DFT results

compound  space group  theory  phonon-limited resistivity at 300 K along the best direction [μΩ cm]
Tb$_{2}$Au$_{2}$In intermetallic  P4/mbm  r2SCAN  32.84